Simulation summary

We ran r²SCAN on Mg3Ga2Al (#72) and found that its reflectance at 450 nm is 77 %, its reflectance at 550 nm is 74 %, its reflectance at 633 nm is 71 % and its reflectance at 650 nm is 70 %.

We ran r²SCAN on TiMo2C2 (#15) and found that its volume-specific absorption cross-section σ_abs/V of a small sphere in H₂O (400–700 nm) is 12 μm²/μm³ and its volume-specific absorption cross-section σ_abs/V of a small sphere in H₂O (700–1350 nm) is 4.2 μm²/μm³.

When LaNiN (#131) is calculated with PBEsol+DMFT at 600 K with a fixed double counting, the magnetic-ion contribution to the states at the poorer edge of the DMFT gap (0 if there is no gap or a wide band sets it) is 0.00 %.

When HoAl (#57) is calculated with r²SCAN (remark: metallic, and in good metals electrons carry most of the heat), the ratio of bulk modulus to shear modulus is 1.43, the longitudinal acoustic velocity is 4.41 km/s, the transverse wave speed cT is 2.65 km/s, the average elastic wave velocity vm is 2.93 km/s, the Debye temp. is 307 K and the amorphous limit of the lattice thermal conductivity is 0.67 W/(m·K).

We ran r²SCAN on CeHO (#129) and found that its E_form is -2.37 eV per atom.

We ran r²SCAN on La8Ag2Au (#12) and found that its average QTAIM atomic volume of La is 30.4 Å3, its average QTAIM atomic volume of Ag is 34.7 Å3 and its average QTAIM atomic volume of Au is 37.6 Å3.

When the (11-20) surface plane of Mg4CdTe5 (#156) is calculated with r²SCAN, the surface ionisation energy is 5.87 eV.

When Ta_In in CuAl2-type AgIn2 (1-in-16 replacement) is calculated with GGA-PBEsol, the energy of substitution is 2.17 eV.